crystal; space group; case; theory; remark; result
HfTi2Nb4Mo; R3m; -; r²SCAN; -; "ρ_calc 8.63 g/cm³; energy relative to competing phases 40 meV atom⁻¹; cohesive energy per atom 5.88 eV atom⁻¹; density of states at the Fermi energy 1.28 per eV per atom"
zincblende InP; -; diffusion of P-site S via P vacancies, neutral; RPA+ on HSE06's orbitals; "The program warned of gap_may_close; this method missed its lab check"; migration energy Em for 3D transport 2.13 eV
beta-TaLi3O4; -; Ru on the Ta site (Ru(Ta)), sublattice concentration 1/4; r²SCAN; -; energy of substitution 7.30 eV
Cu2La2O5(010) surface; Pbam; 5.2 Å thick layer; HSE06; -; calculated Eg 0.00 eV
PdBaGe2; R-3m; -; r²SCAN; -; compression modulus 67 GPa
Al3FeSc2; R-3m; -; r²SCAN; -; "real part of the dielectric function at 633 nm 0.47; imaginary relative permittivity (2nk) at 633 nm 16"
Ta2NiBa3O9; P-3m1; -; HSE06; -; max. abs. magnetic moment per Ni atom (within atomic spheres) 1.75 μB
In3Te4Br; C2; -; rev-vdW-DF2; -; magnetic moment per atom 0.00 μB/atom